{"compound": "monoclinic strontium pyroborate (001)/perovskite yttrium chromite (100) junction", "method": "r2SCAN+rVV10 with HSE06 band edges", "valence offset (film less substrate) [eV]": -0.75, "conduction offset (film less substrate) [eV]": 0.98}
{"compound": "Mg4Sb2O9", "space_group": "P-3c1, trigonal", "system": "at T = 600 K", "method": "r2SCAN", "lattice thermal conductivity (a) [W/(m K)]": 5.1, "lattice thermal conductivity (b) [W/(m K)]": 5.1, "lattice thermal conductivity (c) [W/(m K)]": 5.2}
{"compound": "Mo5Cr3", "space_group": "Cmmm, orthorhombic", "method": "r2SCAN", "log moment slope with log volume": 8.20, "hydrostatic bulk modulus [GPa]": 222}
{"compound": "ZnAs2O4", "space_group": "P21/c", "system": "As on Zn's site", "method": "DD-RSH-CAM", "transition level above valence band (+1/0) [eV]": 3.82, "transition level below conduction band (+1/0) [eV]": 2.20, "transition level above valence band (0/-1) [eV]": 4.47, "transition level below conduction band (0/-1) [eV]": 1.54}
{"compound": "HfTiO4", "space_group": "P-1", "method": "GW (G₀W₀@r2SCAN)", "theoretical least direct gap [eV]": 5.32, "quasiparticle weight at valence top": 0.76, "quasiparticle weight at conduction bottom": 0.75, "theoretical band gap with spin-orbit coupling [eV]": 5.19, "theoretical least direct gap with spin-orbit coupling [eV]": 5.32, "expt.": "HfTiO4 (orthorhombic, Pbcn): optical gap 3.42 eV (film, as deposited, indirect allowed transition, XPS Hf:Ti 0.48:0.52, optical absorption)"}
{"compound": "ZrNb6Cl18", "space_group": "R-3, rhombohedral", "method": "r2SCAN with spin–orbit coupling", "r2SCAN gap with the coupling [eV]": 0.87}
{"compound": "orthorhombic Y3Ge4(001)/cubic copper niobium sulfide (110) junction", "method": "r2SCAN+rVV10", "shortest distance across [Å]": 2.37}
{"compound": "EuVO2(SeO3)2", "space_group": "P-1, triclinic", "method": "r2SCAN", "energy above hull [meV/atom]": 0.0, "cohesive energy [eV/atom]": 4.75, "density [g/cm³]": 5.01}
{"compound": "ScSH", "space_group": "P-6m2, hexagonal", "method": "PBEsol", "elastic constant C33 [GPa]": 254.5, "elastic constant C44 [GPa]": 92.19, "Poisson's ratio (Hill average)": 0.181, "longitudinal speed of sound in a polycrystal [km/s]": 8.182, "transverse speed of sound in a polycrystal [km/s]": 5.104, "elastic Debye temperature [K]": 731.1}
{"compound": "LaAu2Sn", "space_group": "P63/mmc, hexagonal", "method": "r2SCAN", "states at the Fermi level [per eV per atom]": 0.51}
{"compound": "CoGa4", "space_group": "R-3m, rhombohedral", "method": "r2SCAN", "volume [Å³/atom]": 16.6}
{"compound": "CaPdPtSi2", "space_group": "I-4m2, tetragonal", "method": "r2SCAN", "reflectance (450 nm) [%]": 40, "reflectance (550 nm) [%]": 58, "reflectance (633 nm) [%]": 63, "reflectance (650 nm) [%]": 62}
{"compound": "GaRhTaO6", "space_group": "P42nm, tetragonal", "method": "HSE06", "sizes of the largest moments within atomic spheres (Rh) [μB]": 0.56}
{"compound": "TlNp2Br8", "space_group": "P-1", "method": "r2SCAN+U", "net magnetic moment [μB/atom]": 0.64}
{"compound": "BaSr4In2", "space_group": "R-3m", "method": "r2SCAN", "colour CIELAB (L*)": 76, "colour CIELAB (a*)": -4, "colour CIELAB (b*)": 12, "colour CIELAB (C*)": 13}
{"compound": "RbNaPuF6", "space_group": "P-31c, trigonal", "method": "r2SCAN+U", "formation energy [eV/atom]": -3.49}